Simulation summary

When TlBaLaCuO5 (P2_1) is calculated with r2SCAN meta-GGA, the formation enthalpy is -2.1 eV per atom.